Lu2Ni2In (P4/mbm) by DFT (r2SCAN) → Lu 5d electron count per atom (filled states) 2.3, Lu 5d-band center vs. EF (occupied states) -2.41 eV, Lu 4f electron count per atom (filled states) 14, Lu 4f-band center vs. EF (occupied states) -4.62 eV, Ni 3d electron count per atom (filled states) 8.9, Ni 3d-band center vs. EF (occupied states) -1.78 eV
Ca2Pd3CuAl4 (No. 115) by DFT (r2SCAN) → interband ε2 at 0.5 eV 123, interband ε2 at 0.75 eV 69, interband ε2 at 1 eV 38, interband ε2 at 1.25 eV 25, interband ε2 at 1.5 eV 16, interband ε2 at 2 eV 9.1
BiInAl2S6 (No. 15) by DFT (r2SCAN) → frequency of the highest polar LO mode 497 cm⁻¹
tetragonal Zr2Si (001) on top of cubic NaF (100) by r²SCAN+rVV10 (remark: this method failed a lab check: work of separation) → work of separation 0.549 J/m^2
CoZnSb (No. 216), Sn_Sb, 1 in 8 by DFT (PBEsol) → density of states within about 0.4 eV of the Fermi energy 0.732 states/eV per atom
rutile germanium(IV) oxide (No. 136), Ga_Ge-Ga_Ge complex by hybrid DFT (HSE06) → pairing energy (EF at the VBM, > 0 is attractive) 0.24 eV, pairing energy (EF at midgap, > 0 is attractive) -0.37 eV, pairing energy (EF at the CBM, > 0 is attractive) -0.37 eV, pairing energy (neutral defects, > 0 is attractive) 0.24 eV
RbZnScCl6 (No. 163) by r²SCAN+rVV10 → enthalpy of formation -2.1 eV/atom
La6CN3F2 (No. 12) by DFT (r2SCAN) → bulk resistivity times mean free path along the axis where the product is largest 20.5 ×10⁻¹⁶ Ω m²